Crystal  Space group  Functional  Result
HgZn₄S₃Te₂  #160  Stillinger-Weber (force field)  unit-cell volume (hexagonal axes) 732.5 Å³; number of atoms in the cell 30; volume per atom 24.42 Å³
NbAu₂Ag  #123  r²SCAN+SOC  volume of the conventional unit cell (Z = 1) 69.19 Å³